DFT results

r2SCAN+rVV10 predicts that Sn-119 Mossbauer data on orthorhombic SnGeTe₂ (space group Pnma, #62) has a chemical isomer shift of tin relative to SnO₂ or CaSnO₃ of 3.21 mm/s, a quadrupolar splitting for Sn of 0.81 mm/s, a V_zz(Sn) of -8.87 ×10²¹ V/m² and an EFG asymmetry (Sn) of 0.82.

LC-ωPBE predicts that chalcopyrite CuInS₂ (r2SCAN-optimized structure) has a computed smallest valence-to-conduction band separation at the same k-point of 5.90 eV. Experimentally, CuInS2 (I-42d) has a band gap of 1.5 eV (chalcopyrite).